First-principles data

IrNa2KCl6 (R3, rhombohedral) | r²SCAN+rVV10 | nearest neighbours (Ir–Cl) 2.35 Å | nearest neighbours (Na–Cl) 2.70 Å | nearest neighbours (K–Cl) 2.95 Å
Mg2BrCl3 (R-3m, rhombohedral) | r²SCAN+rVV10 | nearest neighbours (Mg–Cl) 2.50 Å | nearest neighbours (Mg–Br) 2.64 Å
Cs3NaPu2Cl9 (P-3m1) | r²SCAN+rVV10 | nearest neighbours (Na–Cl) 2.69 Å | nearest neighbours (Pu–Cl) 2.71 Å | nearest neighbours (Cs–Cl) 3.80 Å
Cr2LiK3Cl9 (P-3m1, trigonal) | r²SCAN+U | nearest neighbours (Cr–Cl) 2.37 Å | nearest neighbours (Li–Cl) 2.53 Å | nearest neighbours (K–Cl) 3.41 Å
CsNaSiF6 (P312) | r2SCAN | nearest neighbours (Si–F) 1.70 Å | nearest neighbours (Na–F) 2.29 Å | nearest neighbours (Cs–F) 2.99 Å
Sn3CoTe (P2_1, monoclinic) | r²SCAN+rVV10 | nearest neighbours (Co–Sn) 2.47 Å | nearest neighbours (Co–Te) 2.53 Å
Zn3Cu6Fe (P2_1/m, monoclinic) | r2SCAN | nearest neighbours (Cu–Cu) 2.53 Å | nearest neighbours (Fe–Zn) 2.53 Å | nearest neighbours (Cu–Zn) 2.55 Å
Zr3Ni4Bi2Sb2 (I-42m) | r2SCAN | nearest neighbours (Ni–Sb) 2.59 Å | nearest neighbours (Zr–Ni) 2.59 Å | nearest neighbours (Ni–Bi) 2.71 Å
AuRbCl2 (R-3m, rhombohedral) | r²SCAN+rVV10 | nearest neighbours (Au–Cl) 2.27 Å | nearest neighbours (Rb–Cl) 3.25 Å
InMgBa3 (Cmcm, orthorhombic) | r2SCAN | nearest neighbours (Ba–In) 3.65 Å | nearest neighbours (Ba–Mg) 3.67 Å
TlLuNb6Cl18 (R3) | r2SCAN | nearest neighbours (Nb–Cl) 2.45 Å | nearest neighbours (Lu–Cl) 2.58 Å | nearest neighbours (Tl–Cl) 3.45 Å
CaMg5Bi4 (P-3m1) | r²SCAN+rVV10 | nearest neighbours (Mg–Bi) 2.90 Å | nearest neighbours (Ca–Bi) 3.28 Å